DFT results

monoclinic C12H8CaN2O6 [P21/c] | r²SCAN+rVV10 | energy above hull 327 meV/atom | cohesive energy 5.32 eV/atom | density 1.86 g/cm³
cubic GaSn [Pm-3m] | r2SCAN | states at the Fermi level 0.49 per eV per atom
MnN2F4 [C2/m] | r²SCAN+U+rVV10 | bulk over shear modulus 1.75 | longitudinal sound speed 3.46 km/s | transverse sound speed 1.97 km/s | mean sound speed 2.19 km/s | Debye temperature 270 K | minimum lattice thermal conductivity 0.71 W/(m K)
GaAl4P5 [Imm2], Cr on Ga's site | r²SCAN with HSE06 band edges | transition level above valence band (+1/0) 0.85 eV | transition level below conduction band (+1/0) 1.42 eV | transition level above valence band (0/-1) 1.58 eV | transition level below conduction band (0/-1) 0.70 eV
tetragonal LiY(BH4)4 [P-42m] | r²SCAN+rVV10 | elastic constant (C11) 29.1 GPa | elastic constant (C12) 14.4 GPa | elastic constant (C13) 6.5 GPa | elastic constant (C33) 13.2 GPa | elastic constant (C44) -0.2 GPa | elastic constant (C66) 16.5 GPa
WFe2 [P63/mmc] | r2SCAN | plasma frequency 2.88 eV | rms Fermi velocity 2.49 ×10⁵ m/s | resistivity times mean free path 15.6 ×10⁻¹⁶ Ω m² | lowest plasma frequency 2.86 eV | highest plasma frequency 2.94 eV | resistivity times mean free path along best axis 14.1 ×10⁻¹⁶ Ω m²
GaAl2CrS6 [C2/c] | r2SCAN | net moment 0.3 μB per atom
triclinic Ag2InAlSeS3 [P1] | derived from a search for surface states (r²SCAN) (remark: may differ on a face or cut of like energy) | share of the crystal's semilocal gap that the face keeps 100 %
rhombohedral NaBa3TaO6 [R-3c], O vacancy, optimal growth conditions for forming the defect | r²SCAN with HSE06 band edges (remark: further charges may be stable) | formation energy with Fermi level in mid gap -1.02 eV
tetragonal HfNb2N [P4/nmm] | r2SCAN (remark: without LO-TO splitting) | top optical phonon 548 cm⁻¹
SrSnV2O8 [C2/c], Sr vacancy | r²SCAN with HSE06 band edges (remark: further charges may be stable) | emission width at 300 K (electron capture at charge -1) 0.63 eV
SrZr0.75Sn0.25O3/Ba0.5Ca0.5Zr0.25Hf0.75O3 on SrZr0.75Sn0.25O3(001) | a dielectric-dependent hybrid + SOC | hole barrier from the first layer into the second -0.0267 eV | theoretical first layer's gap 6.24 eV | theoretical second layer's gap 5.91 eV
GaSF [Pmn21] | r²SCAN + SOC | valence spin splitting 1 meV | conduction spin splitting 0.00 meV
orthorhombic SrCr2B6 [Immm] | r2SCAN | mean Bader charge (Sr) 1.32 e | mean Bader charge (Cr) 1.00 e | mean Bader charge (B) -0.55 e
monoclinic Ac5Bi2O10Cl [C2/m] | r2SCAN | electrons per atom (filled shells, Ac 5f) 0.4 | band centre from the valence band top (filled shells, Ac 5f) -1.34 eV | electrons per atom (filled shells, O 2p) 4.8 | band centre from the valence band top (filled shells, O 2p) -1.46 eV | electrons per atom (filled shells, Cl 3p) 5.5 | band centre from the valence band top (filled shells, Cl 3p) -2.20 eV
tetragonal CaCo2Si2 [I4/mmm], (100) surface, thickness t = 5.8 Å | HSE06 | theoretical band gap 0.0 eV
orthorhombic TlTiO(PO4) [Pnna] | r2SCAN | energy above hull 0.0 meV/atom | cohesive energy 5.61 eV/atom | density 5.45 g/cm³ | formation energy with spin-orbit coupling -2.540 eV/atom [experiment: TlTiO(PO4) (Pna21): density 5.41 g/cm³ (single crystal)]
orthorhombic La3Cu [Pnma] | r2SCAN | magnetisation 0.051 T | spin polarisation at Fermi level 8 %
tetragonal Ag2AlGaSe4 [I-4], (001) biaxial strain, ε = -0.8% | r2SCAN | hole mass (harmonic mean over directions) 0.379 m_e | energy relative to the unstrained cell 0.550 meV/atom | mean in-plane stress, positive in tension -0.440 GPa
tetragonal Zn4SeS2Te [I-4], (100) biaxial strain, ε = +2% | PBEsol | energy relative to the unstrained cell 4.298 meV/atom | mean in-plane stress, positive in tension 1.539 GPa
hexagonal LiO [P63/mmc], Ge substituting for O, 1 in 16 | PBEsol | mean distance from the doped site to its nearest neighbour 1.753 Å | change in volume per atom 24.71 %
P-6m2 WN (10-10)/P42/mnm ZnF2 (110) | r²SCAN+rVV10 (remark: this method failed a lab check: work of separation) | work of separation 0.828 J/m²
BaPdTeO6 [P312], interstitial Te, in equilibrium with the phases into which the crystal would decompose | r²SCAN with HSE06 band edges (remark: further charges may be stable) | formation energy with Fermi level at valence band top (charge 0) 5.08 eV
orthorhombic C12H10Br2CdN4S4 [P21212] | r²SCAN+rVV10 | hole mass (along c) 1.9 m_e